At the r²SCAN + spin-orbit coupling level, holes in Y5ScN6 [C2/m] (remark: The undoped crystal's own electrons and holes change the coefficient by 10 μV/K or more up to 10¹⁸ per cm³ at 600 K and up to 10¹⁹ at 900 K, and the second set's often at heavier doping and lower temperature too. Those values, of which some even have their sign reversed, hang on the gap, and on giving electrons and holes the same relaxation time. r2SCAN usually makes a gap too narrow. HSE06 gives these bands a gap of 1.05 eV) shows a max. power factor/τ (Seebeck magnitude ≥ 100 μV/K, T = 600 K) of 36 ×10¹⁰ W/(m K² s).
At the HSE06 + spin-orbit coupling level, mobile electrons in Bi2Ge3O9 [P6_3/m] shows a max. power factor/τ (Seebeck magnitude ≥ 100 μV/K, T = 300 K) of 11 ×10¹⁰ W/(m K² s).